Calculated properties

r2SCAN+rVV10 run on LaY2As2 (P4/mbm, tetragonal) finished: E_f = -1.35 eV atom⁻¹